First-principles data

Calculations on monoclinic Ag3ThI2Br6 in C2/m, #12 with r²SCAN+rVV10 yield an average Bader volume per Ag atom of 19.6 Å^3, an average Bader volume per Th atom of 21.2 Å^3, an average Bader volume per I atom of 41.2 Å^3 and an average Bader volume per Br atom of 35.3 Å^3. With r²SCANh, we obtain for monoclinic tin thiohypodiphosphate in Pc, #7 a computed VBM–CBM gap of 2.93 eV.